Task: estimate the DFT-r2SCAN result for the Y-Mg-Zn compound Y2MgZn2 (#65).
Answer: interband ε_2 at 3 eV 7.2 and interband ε_2 at 5 eV 6.4

Task: estimate the DFT-r2SCAN result for CoNiIrGa (F-43m).
Answer: bandgap calculated with spin–orbit coupling (SOC) 0.00 eV